Simulation summary

Crystal	Method	Remark	Result
(SnO₂)₀.₄₅₂(SiO₂)₀.₂₅₈(ZrO₂)₀.₂₁₅(In₂O₃)₀.₀₇₅ glass	r²SCAN+rVV10	a learned potential made the glass	cv (harmonic, 100 K) 0.172 J/g·K; cv (harmonic, 150 K) 0.262 J/g·K; cv (harmonic, 200 K) 0.333 J/g·K; cv (harmonic, 250 K) 0.388 J/g·K; cv (harmonic, 300 K) 0.430 J/g·K; cv (harmonic, 400 K) 0.487 J/g·K
(HfO₂)₀.₈₄₇(Y₂O₃)₀.₀₅₈(TiO₂)₀.₀₉₅ glass	r²SCAN+rVV10	a learned potential made the glass	cv (harmonic, 100 K) 0.124 J/g·K; cv (harmonic, 150 K) 0.185 J/g·K; cv (harmonic, 200 K) 0.234 J/g·K; cv (harmonic, 250 K) 0.270 J/g·K; cv (harmonic, 300 K) 0.297 J/g·K; cv (harmonic, 400 K) 0.330 J/g·K
(ZrO₂)₀.₇₀₇(Ta₂O₅)₀.₂₂(TiO₂)₀.₀₇₃ glass	r²SCAN+rVV10	a learned potential made the glass	cv (harmonic, 100 K) 0.153 J/g·K; cv (harmonic, 150 K) 0.234 J/g·K; cv (harmonic, 200 K) 0.298 J/g·K; cv (harmonic, 250 K) 0.346 J/g·K; cv (harmonic, 300 K) 0.381 J/g·K; cv (harmonic, 400 K) 0.427 J/g·K
amorphous Ni81P19	r2SCAN	a learned potential made the glass	cv (harmonic, 500 K) 0.450 J/g·K; cv (harmonic, 600 K) 0.455 J/g·K
amorphous Hf62Ti38 oxide	r²SCAN+rVV10	a learned potential made the glass	cv (harmonic, 100 K) 0.137 J/g·K; cv (harmonic, 150 K) 0.210 J/g·K; cv (harmonic, 200 K) 0.269 J/g·K; cv (harmonic, 250 K) 0.313 J/g·K; cv (harmonic, 300 K) 0.346 J/g·K; cv (harmonic, 400 K) 0.388 J/g·K
SiO₂–GeO₂ glass (85 mol% SiO₂, 15 mol% GeO₂)	r²SCAN+rVV10	a learned potential made the glass; the cells have voids	cv (harmonic, 100 K) 0.247 J/g·K; cv (harmonic, 150 K) 0.384 J/g·K; cv (harmonic, 200 K) 0.499 J/g·K; cv (harmonic, 250 K) 0.596 J/g·K; cv (harmonic, 300 K) 0.677 J/g·K; cv (harmonic, 400 K) 0.800 J/g·K
amorphous As34Ga24Se42	r²SCAN+rVV10	a learned potential made the glass	cv (harmonic, 500 K) 0.324 J/g·K; cv (harmonic, 600 K) 0.326 J/g·K
non-crystalline Co₈₈P₁₂ (at.%)	r2SCAN	a learned potential made the glass; some cells are partly ordered	cv (harmonic, 100 K) 0.239 J/g·K; cv (harmonic, 150 K) 0.324 J/g·K; cv (harmonic, 200 K) 0.369 J/g·K; cv (harmonic, 250 K) 0.395 J/g·K; cv (harmonic, 300 K) 0.410 J/g·K; cv (harmonic, 400 K) 0.426 J/g·K
Ge₂₁Te₅₀Se₂₉ glass (at.%)	r²SCAN+rVV10	a learned potential made the glass	cv (harmonic, 100 K) 0.185 J/g·K; cv (harmonic, 150 K) 0.212 J/g·K; cv (harmonic, 200 K) 0.225 J/g·K; cv (harmonic, 250 K) 0.231 J/g·K; cv (harmonic, 300 K) 0.235 J/g·K; cv (harmonic, 400 K) 0.239 J/g·K
amorphous Hf74Ti26 oxide	r²SCAN+rVV10	a learned potential made the glass	cv (harmonic, 500 K) 0.377 J/g·K; cv (harmonic, 600 K) 0.390 J/g·K
amorphous Si45C22H22N11 at 2.372 g/cm³	r²SCAN+rVV10	a learned potential made the glass	cv (harmonic, 500 K) 1.09 J/g·K; cv (harmonic, 600 K) 1.17 J/g·K
Si₀.₇Al₀.₁₆Zr₀.₁₄ON₀.₆₁ glass	r²SCAN+rVV10	a learned potential made the glass	cv (harmonic, 500 K) 0.847 J/g·K; cv (harmonic, 600 K) 0.901 J/g·K